Computed values

| Crystal | Symmetry | Theory | Remark | Total magnetic moment per formula unit [μB] |
|---|---|---|---|---|
| Fe4Pd15Pt | P4/mmm, no. 123 | r2SCAN | - | 18.87 |
| SrLuCuSe3 | Cmcm, no. 63 | r²SCAN+rVV10 | - | 0.00 |
| NaCu2CoF6 | P1 | r²SCAN+U | - | 4.0 |
| TiCr2O6 | P-31m, no. 162 | LDA | another spin order may be lower | 4.00 |
| Y2Ta2WGe4 | P2_1/c, no. 14 | r2SCAN | - | 0.00 |
| Na3Sr2TcO6 | C2/m, no. 12 | r2SCAN | - | 0.00 |
| PSeS | Fdd2 | r2SCAN | - | 0.00 |
| VCo4Ga3 | Cmcm | optPBE-vdW | another spin order may be lower | 2.04 |
| Ba3V3Tl2 | P6_3/mmc, no. 194 | PBE | - | 0.00 |
| Sr2CuF8 | C2/m, no. 12 | HSE06 | - | 1.00 |
| SrSnSb2 | P2_12_12_1, no. 19 | r²SCAN+rVV10 | - | 0.00 |
| MnAl2CrN4 | I-4, no. 82 | r2SCAN | - | 0.00 |
| YPtSn | F-43m, no. 216 | PBE | - | 0.00 |
| Hf2ZrCrN4 | Pmmm, no. 47 | TM | another spin order may be lower | 2.61 |
| BaHg2As2 | P-3m1, no. 164 | PBE | - | 0.00 |
| Li3Cu4SnO8 | C2/m, no. 12 | r2SCAN | - | 0.00 |
| RbCoO2 | C2/c, no. 15 | r²SCAN+U | - | 0.8 |
| Cu3AlAs2 | Amm2, no. 38 | r²SCAN+rVV10 | - | 0.00 |
| Cu2CdSiTeSe3 | Cm, no. 8 | r2SCAN | - | 0.00 |
| SrAl4 | I4/mmm | r2SCAN | - | 0.00 |
| Gd3SbO7 | Cmcm, no. 63 | HSE06 | other calculations of this phase find no net moment | 21.00 |
| Li2SiTeO6 | Pnn2, no. 34 | r2SCAN | - | 0.00 |
| Ir4Pt4CuNi5 | P-1, no. 2 | HISS | another spin order may be lower | 9.52 |
| Os2Ir3Be4 | I4/mmm, no. 139 | r2SCAN | - | 0.00 |